With r²SCAN, we obtain for UZnGe2 (space group P4/mmm) an average energy of a set of vacancies of 1.37 eV.
Calculations on Ni2Ge (dinickel germanide) (space group P63/mmc, No. 194) with r²SCAN yield an average energy of a set of vacancies of -0.14 eV.
Calculations on SrCu2Sb2 (space group C2/m) with r²SCAN yield an average energy of a set of vacancies of 0.76 eV.